{"formula": "BeAg₂GeS₄", "sg": "I4̄, no. 82", "case": "Be monovacancy (V(Be)), in the growth that favours it most", "xc": "r2SCAN with HSE06 band edges", "remark": "further charges may be stable", "ΔE_f(q = +2) with the Fermi energy at the VBM [eV]": 1.10, "ΔE_f(q = +1) with the Fermi energy at the VBM [eV]": 1.18, "ΔE_f(q = 0) with the Fermi energy at the VBM [eV]": 1.66, "ΔE_f(q = -2) with the Fermi energy at the VBM [eV]": 3.21}
{"formula": "a-Si-O (9 at.% O, balance Si, ρ = 2.122 g/cm³)", "xc": "r2SCAN+rVV10", "remark": "a learned potential made the glass", "elastic modulus (E) [GPa]": 95.6, "average coordination number": 3.78, "average bond length [Å]": 2.318, "ΔE_f [eV/atom]": -0.0835, "mean normal stress (positive in compression) [GPa]": -2.9}
{"formula": "CuAu", "sg": "C2/m", "xc": "DFT (r2SCAN)", "real relative permittivity (n² − k²) at 633 nm": -9.9, "ε_2 at 633 nm": 9.1}
{"formula": "ULiN₂", "sg": "I4₁/amd, no. 141", "xc": "DFT (r2SCAN)", "incompressibility [GPa]": 162}
{"formula": "Rh₇Fe", "sg": "Fm3̄m, no. 225", "xc": "DFT (r2SCAN)", "modulus of rigidity (G) [GPa]": 147, "elastic modulus (E) [GPa]": 373, "negative ratio of transverse to axial strain": 0.27, "ρ_calc [g/cc]": 11.8, "inverse volume compressibility [GPa]": 265, "universal anisotropy index A^U": 0.41}
{"formula": "C₉H₅ClFNO₂S", "sg": "P2₁/c, no. 14", "xc": "r2SCAN+rVV10", "n(C 2p) per atom summed over filled states": 2.8, "carbon 2p band centre (filled states only, valence band top at zero) [eV]": -5.14, "n(H 1s) per atom summed over filled states": 0.7, "hydrogen 1s band centre (filled states only, valence band top at zero) [eV]": -5.88, "n(O 2p) per atom summed over filled states": 4.7, "oxygen 2p band centre (filled states only, valence band top at zero) [eV]": -3.91}
{"formula": "Sr2BiV3O11", "sg": "P-1", "case": "(001) surface", "xc": "DFT (r2SCAN)", "r2SCAN molecular adsorption energy of H₂ [eV]": -0.10}
{"formula": "Au₂Rh₂Ba₃", "sg": "C2/m, no. 12", "xc": "DFT (r2SCAN)", "mean atomic volume [Å³ per atom]": 30.0}
{"formula": "GaCuMn", "sg": "P6̄2m, no. 189", "case": "Al at the Ga position (Al(Ga)), 1 in 9", "xc": "DFT (r2SCAN)", "electronic density of states near the Fermi level (within about 0.4 eV) [states/eV per atom]": 0.437, "spin polarization near the Fermi level [%]": -37.53, "net μ_spin per cell [Bohr magnetons]": 31.31, "maximum spin magnetic moment on a single atom [Bohr magnetons]": 3.561}
{"formula": "Zn₃MnS₂Te₂", "sg": "R3̄m, no. 166", "xc": "DFT (r2SCAN)", "electronic density of states near the Fermi level (within about 0.2 eV) [states/eV per atom]": 0.202, "spin polarization near the Fermi level [%]": 4.81, "maximum spin magnetic moment on a single atom [Bohr magnetons]": 4.454}
{"formula": "PuYNaBr₆", "sg": "P3̄1c, no. 163", "xc": "r2SCAN+rVV10", "net spin moment [μ_B/atom]": 0.67}
{"formula": "Ca₅AsN₅", "sg": "Pbcm, no. 57", "xc": "r2SCAN shifted to the HSE06 gap", "index of refraction for a-polarized light (589 nm)": 2.36, "b-axis refractive index at 589 nm": 2.41, "refractive index along the c axis at 589 nm": 2.35}
{"formula": "ZnCe₆Si₂S₁₄", "sg": "P3, no. 143", "xc": "DFT (r2SCAN)", "principal EFG component V_zz at the Zn site [×10²¹ V/m²]": 0.20, "Zn-site field-gradient asymmetry parameter": 0.00, "size of the Zn NMR quadrupolar coupling C_Q [MHz]": 0.591, "highest zero-field quadrupole resonance frequency of the Zn nuclei [MHz]": 0.177}
{"formula": "AgPt₃O", "sg": "P4/nmm, no. 129", "xc": "DFT (r2SCAN)", "ρ_calc [g/cc]": 15.80, "ΔE vs. competing phases [meV/atom]": 313, "cohesive energy (E_coh) [eV/atom]": 4.47, "electronic DOS g(E_F) [per eV per atom]": 0.76}
{"formula": "Ga₂InRbCl₈", "sg": "P3̄, no. 147", "xc": "r2SCAN+rVV10", "electron effective mass m* [m₀]": 0.58}
{"formula": "CaC₂O₄N₄H₆", "sg": "P2₁/c, no. 14", "xc": "r2SCAN+rVV10 shifted to the HSE06 gap", "refractive index at 589 nm normal to the bc plane": 1.53, "refractive index along the c axis at 589 nm": 1.66, "b-axis refractive index at 589 nm": 1.66}
{"formula": "SrRh2Al5", "sg": "Immm", "xc": "DFT (r2SCAN)", "L* (CIELAB colour)": 79, "CIE 1976 a* coordinate": 3, "CIELAB yellow-blue coordinate b*": 8, "metric chroma C*_ab": 8}
{"formula": "Nb₂Ta₄Si₃C₃", "sg": "C2/c, no. 15", "xc": "DFT (r2SCAN)", "n(Ta 5d) per atom summed over filled states": 4.0, "centroid of the occupied Ta 5d PDOS (E_F = 0) [eV]": -3.77, "n(Nb 4d) per atom summed over filled states": 4.2, "centroid of the occupied Nb 4d PDOS (E_F = 0) [eV]": -3.54, "n(Si 3p) per atom summed over filled states": 2.8, "centroid of the occupied Si 3p PDOS (E_F = 0) [eV]": -3.54}
{"formula": "CaIr(BO3)2", "sg": "R-3", "xc": "DFT (r2SCAN)", "energy above the convex hull [meV/atom]": 91, "cohesive energy (E_coh) [eV/atom]": 6.11, "ρ_calc [g/cc]": 5.48, "ΔE_f with SOC [eV/atom]": -2.263, "SOC-corrected cohesive energy [eV/atom]": 6.05}
{"formula": "ScCN₂F", "sg": "Cmcm, no. 63", "xc": "DFT (LDA)", "lowest optical phonon frequency at Γ (imaginary shown as negative) [1/cm]": 168.1}
{"formula": "HfBa₄O₆", "sg": "R3̄c, no. 167", "xc": "the study of doping limits (r2SCAN, against HSE06's band edges)", "n-type pinning energy below the CBM [eV]": 0.56}
{"formula": "PdLiPSe₄", "sg": "I4/mcm, no. 140", "xc": "DFT (r2SCAN)", "n-type DOS effective mass [m₀]": 1.0, "N_C (300 K) [cm^-3]": 2.6e+19, "energy separation to the next conduction band [eV]": 0.52, "m_h [m₀]": 1.0, "hole DOS effective mass [m₀]": 1.0, "effective density of states in the valence band at room temperature [cm^-3]": 2.6e+19}
{"formula": "hexagonal La(0001) on a hexagonal AlB₂(0001) substrate", "xc": "r2SCAN+rVV10", "ideal work of separation [J m⁻²]": 3.67, "shortest film–substrate distance [Å]": 2.57, "CPD [eV]": -2.68}
{"formula": "MgAgK₃Cl₆", "sg": "R3̄m, no. 166", "xc": "r2SCAN+rVV10", "size of the Cl NMR quadrupolar coupling C_Q [MHz]": 4.86, "highest zero-field quadrupole resonance frequency of the Cl nuclei [MHz]": 2.44}